Simulation summary

ordered SrZr0.75Ti0.25O3 (P-1, No. 2), strontium vacancy, Wyck. 2i, x/a = 0.0, y/b = 0.48, z/c = 0.74 by DD-RSH-CAM (remark: further charges may be stable) => (+2/0) thermodynamic transition level above the valence band edge 1.33 eV, (+2/0) thermodynamic transition level below the conduction band edge 4.21 eV, (0/−2) thermodynamic transition level above the valence band edge 1.87 eV, (0/−2) thermodynamic transition level below the conduction band edge 3.67 eV